Q: What does r2SCAN give for FeCoGa2 (P4/mmm)?
A: The total magnetic moment is 0.00 μB/formula unit.

Q: What does r2SCAN give for CoNi2Pt6 (Fmmm)?
A: The net magnetic moment is 6.18 μB per formula unit.

Q: What does r2SCAN give for Ba2Ge (P-62m)?
A: The magnetic moment is 0.00 μB per formula unit.

Q: What does r²SCANh give for Ca2TiSnO6 (R3)?
A: The total spin moment per formula unit is 0.00 μB.

Q: What does WC give for LaFe2Ga (P6_3/mmc) (remark: another spin order may be lower)?
A: The M_tot per f.u. is 3.56 μB.

Task: estimate the r2SCAN result for HgSe2S4 (C2).
Answer: total magnetic moment 0.00 μB/formula unit

Task: estimate the r²SCAN+rVV10 result for hawleyite (CdS).
Answer: magnetic moment per formula unit 0.00 μB

Task: estimate the r²SCAN+rVV10 result for KGeBrCl2 (P2_1/m).
Answer: total magnetic moment 0.00 μB/formula unit

Task: estimate the r2SCAN result for KBa5Ru2H13O (P4/m).
Answer: total magnetic moment 0.00 μB per formula unit

Q: What does r²SCAN+rVV10 give for Ti3Pt (Pm-3n) (remark: the magnetic order is undecided)?
A: The net magnetic moment is 0.47 μB per formula unit.

Task: estimate the r2SCAN result for V3ZnC2 (P6_3/mmc) (remark: the magnetic order is undecided).
Answer: net magnetic moment 0.00 μB/formula unit

Q: What does r2SCAN give for NbW7 (P4/mmm)?
A: The total magnetic moment per formula unit is 0.00 μB.

Q: What does r2SCAN give for ScCrO2 (P2/c)?
A: The total magnetic moment is 0.00 μB per formula unit.

Q: What does HSE06 give for Sr2UCu2S5 (C2/m)?
A: The total spin moment is 2.0 μB per formula unit.

Q: What does r²SCAN+rVV10 give for NaNb6Ge6Sb6 (Amm2)?
A: The net magnetic moment is 0.00 μB/formula unit.

Task: estimate the r²SCAN+D4 result for SbPH3Cl3 (P2_1/m).
Answer: total magnetic moment 0.00 μB per formula unit